| crystal | space group | theory | result |
|---|---|---|---|
| Ga2Pt2ScLa | P-3m1, no. 164 | PET-MAD-S 1.6 (machine-learned potential) | unit-cell volume 119.3 Å³; number of atoms in the cell 6 |
| BSiSbN4 | R3, no. 146 | r2SCAN meta-GGA | unit cell volume (hexagonal axes) 306.5 Å³; number of atoms in the cell 21 |